At the HSE06 level, a (1 0 0)-oriented surface of AcHO₂ (P2₁/m) (17.3-Å-thick slab) shows a film thickness (nucleus to nucleus) of 17.16 Å and a minimum atomic pair distance r_min of 0.959 Å. At the HSE06 level, a (1 1 0)-oriented surface of Cs₂KIrH₆ (Fm3̄m) (6.2-Å-thick slab) shows a film thickness (nucleus to nucleus) of 4.852 Å and a minimum atomic pair distance r_min of 1.650 Å.